TaNb2 (space group I4/mmm) | PBEsol+DMFT | Sommerfeld parameter γ 10.293 mJ/(mol K²)
CoPt2Pd (space group P4/mmm, no. 123), on the lattice of CoPt2Ni | PBEsol+DMFT | Sommerfeld parameter γ 30.908 mJ/(mol K²)
MnB3 (space group C2/m, no. 12) | PBEsol+DMFT | Sommerfeld parameter γ 18.772 mJ/(mol K²)
nickel selenide (NiSe) (space group P42/mnm, no. 136) | PBEsol+DMFT | Sommerfeld parameter γ 5.244 mJ/(mol K²)
niobium disulfide (NbS2) (space group R-3m, no. 166), at 1.5 GPa | PBEsol+DMFT | Sommerfeld parameter γ 4.875 mJ/(mol K²) [experiment: NbS2 (phase not stated) at ambient pressure: Sommerfeld coefficient 10.71 mJ/(mol K²)]
W2IrRh (space group I4/mmm) | PBEsol+DMFT | Sommerfeld parameter γ 4.492 mJ/(mol K²)
MgNi2O4 (space group Cmcm, no. 63) | PBEsol+DMFT | Sommerfeld parameter γ 40.768 mJ/(mol K²)
Pd5Si (space group P-62m, no. 189) | PBEsol+DMFT | Sommerfeld parameter γ 6.744 mJ/(mol K²)
HfTiIr2 (space group P4/mmm), 1 + 1 superlattice | PBEsol+DMFT | Sommerfeld parameter γ 10.376 mJ/(mol K²)
CoNi3Ge2 (space group P4mm) | PBEsol+DMFT | Sommerfeld parameter γ 12.144 mJ/(mol K²)
Co3Ir2Si5 (space group C2/m, no. 12), +0.8% uniaxial strain along [100] | PBEsol+DMFT | Sommerfeld parameter γ 16.56 mJ/(mol K²)
VCo2 (space group Immm) | PBEsol+DMFT | Sommerfeld parameter γ 17.097 mJ/(mol K²)
Ti4C2GeZn (space group P-6m2, no. 187) | PBEsol+DMFT | Sommerfeld parameter γ 8.792 mJ/(mol K²)
CrRh5 (space group Cmmm, no. 65) | PBEsol+DMFT | Sommerfeld parameter γ 25.146 mJ/(mol K²)
Ti4NbGa3(101) surface (space group I4/mcm, no. 140), 4.5 Å film | PBEsol+DMFT | Sommerfeld parameter γ 26.944 mJ/(mol K²)
ordered KNi2Te0.5Se1.5 (space group Amm2, no. 38) | PBEsol+DMFT | Sommerfeld parameter γ 15.850 mJ/(mol K²)
ordered FeSn0.5Ge0.5 (space group Immm, no. 71) | PBEsol+DMFT | Sommerfeld parameter γ 2.586 mJ/(mol K²)
Ta2CoAl3 (space group R-3m) | PBEsol+DMFT | Sommerfeld parameter γ 13.338 mJ/(mol K²)
Co2AgCu2In (space group P-6m2) | PBEsol+DMFT | Sommerfeld parameter γ 94.38 mJ/(mol K²)
Ti2AlC (space group R-3m) | PBEsol+DMFT | Sommerfeld parameter γ 3.436 mJ/(mol K²) [experiment: Ti2AlC (MAX phase, P63/mmc): Sommerfeld coefficient 4.6 mJ/(mol K²) (low-temperature heat capacity)]
AgNiP (space group P-6m2) | PBEsol+DMFT | Sommerfeld parameter γ 6.168 mJ/(mol K²)
Sc4ZrRh (space group P4/mmm, no. 123) | PBEsol+DMFT | Sommerfeld parameter γ 20.154 mJ/(mol K²)
K2CuAuF6 (space group I4/mmm, no. 139) | PBEsol+DMFT | Sommerfeld parameter γ 26.70 mJ/(mol K²)
TiV2SnS8 (space group P2/m, no. 10) | PBEsol+DMFT | Sommerfeld parameter γ 43.92 mJ/(mol K²)